DFT results

Crystal, Symmetry, System, Method, Remark, Result, observed
alpha-Al2O3, R-3c, vacancy-La pair (V_O–La_Al), hybrid DFT (HSE06), another spin is within 0.1 eV, net spin magnetic moment ms at defect charge -2 0 μ_B, -
LaPtGe2, Cmcm, -, DFT (r2SCAN), doubtful: it includes the strain energy of another functional's geometry, E_f -1.01 eV atom⁻¹, -
UWB4, Cmmm, -, DFT-PBEsol, -, lattice parameter a 7.311 Å; b lattice parameter 9.322 Å; lattice parameter c 3.606 Å, -
ordered Hf0.5Ti0.5SeTe, P2/m, [010] axis strained uniaxially by -1%, r2SCAN+D3(BJ), -, mean atomic volume 26.4 Å³ per atom, -
TiO2, Pbcn, -, r2SCAN with independent particles and HSE06's gap, -, V-number 17.4; polarization anisotropy of the absorption onset 0.14 eV; IPA optical dielectric constant 5.91; photovoltaic efficiency limit for an absorber thickness of 500 nm 0.0 %; optical absorption coefficient α at 589 nm 0.00 per μm, "TiO2 (rutile, P42/mnm): electronic permittivity 7.37 (weighted mean over directions)"
Ba2Ag3In4Sn, P-4m2, -, DFT (r2SCAN), -, electric field gradient Vzz at Ba -3.91 ×10²¹ V/m²; Ba-site field-gradient asymmetry parameter 0.86; magnitude of the Ba quadrupole coupling constant 22.3 MHz; Ba NQR frequency ν_NQR (highest line) 12.4 MHz; electric field gradient Vzz at Sn -9.98 ×10²¹ V/m²; Sn-site field-gradient asymmetry parameter 0.00, -
C28H28Cl2Sn2, P-1, -, r2SCAN+rVV10, -, stiffness matrix element C44 6.2 GPa; stiffness matrix element C55 5.1 GPa; stiffness matrix element C66 6.5 GPa; stiffness matrix element C14 1.2 GPa; stiffness matrix element C15 0.5 GPa; stiffness matrix element C16 0.0 GPa, -
LiCaLaWO6, P21, -, hybrid DFT (HSE06), -, calculated minimum direct band gap 4.89 eV, -
MnAlO5P, P2_1/c, -, r2SCAN+U, -, mean onsite force constant of the manganese atoms 148 N/m; mean onsite force constant of the aluminum atoms 466 N/m; mean onsite force constant of the phosphorus atoms 1041 N/m; mean onsite force constant of the oxygen atoms 354 N/m, -
Al2La2Ge, Cmcm, -, r2SCAN+SOC, -, mean density of states in a window of roughly ±0.2 eV centred on EF 0.702 states/eV per atom, -
GaNaOSe, Pmc2_1, -, hybrid DFT (HSE06), -, calculated minimum direct band gap 3.44 eV; calculated E_gap with SO coupling 3.31 eV, -
BaGeTe2, C2/c, -, r2SCAN+rVV10, -, stiffness matrix element C11 31.6 GPa; stiffness matrix element C12 28.3 GPa; stiffness matrix element C13 6.5 GPa; stiffness matrix element C22 38.4 GPa; stiffness matrix element C23 7.5 GPa; stiffness matrix element C33 84.8 GPa, -
IrNiCl6, P-31c, -, r2SCAN+U+rVV10, -, mean Bader atomic volume of nickel 9.9 Å^3; mean Bader atomic volume of iridium 14.0 Å^3; mean Bader atomic volume of chlorine 24.9 Å^3, -
(100)-oriented In4Au4Ba3 surface, Immm, terminated by In4Au4Ba3 over In4Au4Ba3, DFT (r2SCAN), -, scalar surface stress ½ Tr f (positive if tensile) 0.6 N/m, -
GaRhV6, Pm-3, spin-orbit: if heavy, isotropic Eliashberg theory in r2SCAN, -, Tc (isotropic Migdal–Eliashberg) 7.5 K, -
Hf2PdPt3, P4mm, on the lattice of Hf2PdAu3, DFT-PBEsol, -, mean density of states in a window of roughly ±0.2 eV centred on EF 0.572 states/eV per atom; ħω_p (directional average) 4.185 eV; intraband plasma frequency ωp (E ∥ ab) 4.529 eV; intraband plasma energy for polarisation parallel to the c axis 3.394 eV; mean ρ0 × λ over crystal directions 13.71 10⁻¹⁶ Ω m²; product of resistivity and electron mean free path in the ab plane 12.14 10⁻¹⁶ Ω m², -